{"compound": "Rh₃B₂", "space_group": "P6₃/mmc, No. 194", "method": "DFT (r2SCAN)", "volume of the conventional unit cell [Å³]": 112.3, "number of formula units Z": 2}
{"compound": "matlockite lead fluorochloride", "method": "r²SCAN+rVV10", "volume of the conventional unit cell [Å³]": 120.1, "number of formula units Z": 2}
{"compound": "Ca₄AsSeSCl", "space_group": "I-4m2, No. 119", "method": "DFT (r2SCAN)", "volume of the conventional unit cell [Å³]": 403.2, "number of atoms in the cell": 16}
{"compound": "KDy2NiO5", "space_group": "C2/m", "method": "DFT (r2SCAN)", "volume of the conventional unit cell [Å³]": 466.9, "number of formula units Z": 4}
{"compound": "Li₃Cu₇P₄", "space_group": "C2/m, No. 12", "method": "DFT (r2SCAN)", "volume of the conventional unit cell [Å³]": 373.8, "number of atoms in the cell": 28}
{"compound": "Ti₄AgAl₃", "space_group": "I4/mmm, No. 139", "method": "DFT-LDA", "volume of the conventional unit cell [Å³]": 246.2, "number of atoms in the cell": 16}
{"compound": "TeSe₂", "space_group": "C2/m, No. 12", "method": "HSE06+D3", "remark": "doubtful: it relaxed to a cell whose proportions differ from the given one's by over 8%", "volume of the conventional unit cell [Å³]": 176.4, "number of formula units Z": 2}
{"compound": "Sc3Rh3FeCo2Cd3", "space_group": "Imm2", "method": "PET-OMat-S (machine-learned potential)", "volume of the conventional unit cell [Å³]": 390.1, "number of atoms in the cell": 24}
{"compound": "BaCuCrTe3", "space_group": "P21/m", "method": "DFT (PBEsol)", "volume of the conventional unit cell [Å³]": 323.9, "number of atoms in the cell": 12}
{"compound": "MgNi₂Al", "space_group": "P6₃/mmc, No. 194", "method": "DFT (r2SCAN)", "volume of the conventional unit cell [Å³]": 110.1, "number of atoms in the cell": 8}
{"compound": "ScV₃O₆", "space_group": "R3, No. 146", "method": "HISS", "volume of the conventional unit cell (hexagonal axes, Z = 3) [Å³]": 313.0}
{"compound": "Mg3Zn3TeS2Se3", "space_group": "P31m", "method": "PET-OMat-S (machine-learned potential)", "volume of the conventional unit cell (Z = 1) [Å³]": 300.2}
{"compound": "phenacite-type lithium tungsten oxide", "method": "PBE0", "volume of the conventional unit cell (hexagonal axes) [Å³]": 1722, "number of atoms in the cell": 126, "volume per atom [Å³]": 13.67}
{"compound": "Na₂LaAcO₂N₂H₂", "space_group": "C2/m, No. 12", "method": "DFT (r2SCAN)", "volume of the conventional unit cell [Å³]": 294.8, "number of atoms in the cell": 20}
{"compound": "Fe₈Co₃Pt₂Ni₃", "space_group": "Amm2, No. 38", "method": "SevenNet-0 (machine-learned potential)", "volume of the conventional unit cell (Z = 2) [Å³]": 381.9, "volume per atom [Å³]": 11.93}
{"compound": "Cs₂LiVO₄", "space_group": "Cmc2₁, No. 36", "method": "DFT (r2SCAN)", "volume of the conventional unit cell [Å³]": 605.1, "number of formula units Z": 4}